Simulation summary

Rh$_3$Zr$_2$Mg$_2$ in R$\bar{3}$m, rhombohedral / r²SCAN / PDOS(E$_F$) of zirconium 4d orbitals per eV per atom of Zr: 0.72 / PDOS(E$_F$) of rhodium 4d orbitals per eV per atom of Rh: 0.26
Al$_4$PtPdY$_2$ in Amm2, orthorhombic / r²SCAN / PDOS(E$_F$) of yttrium 4d orbitals per eV per atom of Y: 0.61 / PDOS(E$_F$) of palladium 4d orbitals per eV per atom of Pd: 0.10 / PDOS(E$_F$) of platinum 5d orbitals per eV per atom of Pt: 0.13 / PDOS(E$_F$) of aluminum 3p orbitals per eV per atom of Al: 0.26
TiWMoCr in F-43m / r²SCAN / PDOS(E$_F$) of titanium 3d orbitals per eV per atom of Ti: 0.81 / PDOS(E$_F$) of tungsten 5d orbitals per eV per atom of W: 0.39 / PDOS(E$_F$) of molybdenum 4d orbitals per eV per atom of Mo: 0.46 / PDOS(E$_F$) of chromium 3d orbitals per eV per atom of Cr: 1.02
Al$_3$Cr$_2$Ti$_4$C$_3$ in C2/c, monoclinic / r²SCAN / PDOS(E$_F$) of titanium 3d orbitals per eV per atom of Ti: 0.58 / PDOS(E$_F$) of chromium 3d orbitals per eV per atom of Cr: 0.80 / PDOS(E$_F$) of aluminum 3p orbitals per eV per atom of Al: 0.12 / PDOS(E$_F$) of carbon 2p orbitals per eV per atom of C: 0.062
Pt6Zn2B in Fm-3m / r²SCAN / PDOS(E$_F$) of platinum 5d orbitals per eV per atom of Pt: 0.66 / PDOS(E$_F$) of zinc 3d orbitals per eV per atom of Zn: 0.004 / PDOS(E$_F$) of boron 2p orbitals per eV per atom of B: 0.089
CrSrN$_2$ in Cmce, orthorhombic / r²SCAN / PDOS(E$_F$) of strontium 4d orbitals per eV per atom of Sr: 0.050 / PDOS(E$_F$) of chromium 3d orbitals per eV per atom of Cr: 0.37 / PDOS(E$_F$) of nitrogen 2p orbitals per eV per atom of N: 0.064
TmPd2Si2 in I4/mmm / r²SCAN / PDOS(E$_F$) of thulium 5d orbitals per eV per atom of Tm: 0.56 / PDOS(E$_F$) of palladium 4d orbitals per eV per atom of Pd: 0.31 / PDOS(E$_F$) of silicon 3p orbitals per eV per atom of Si: 0.32
InRhY$_4$ in F$\bar{4}$3m, cubic / r²SCAN / PDOS(E$_F$) of yttrium 4d orbitals per eV per atom of Y: 0.60 / PDOS(E$_F$) of rhodium 4d orbitals per eV per atom of Rh: 0.14 / PDOS(E$_F$) of indium 5s orbitals per eV per atom of In: 0.008 / PDOS(E$_F$) of indium 5p orbitals per eV per atom of In: 0.26